First-principles data

trigonal Ti2Mg2C (P-3m1) by r2SCAN => conventional cell volume (5 atoms) 83.50 Å³, volume per atom 16.70 Å³
trigonal TmCaTlBr6 (P-31c) by r²SCAN+rVV10 => unit cell volume (18 atoms) 633.2 Å³